Calculated properties

According to phonons alone in r²SCAN, at 300 K, hexagonal HfN [P6<sub>3</sub>/mmc, no. 194] has a mean free path of electrons at 300 K in r2SCAN of 15.9 nm.